First-principles data

Calculations on InGa3As4 [P-4m2] with GFN1-xTB (tight binding) yield a volume of the unit cell of 194.8 Å³ and a number of atoms in the cell of 8.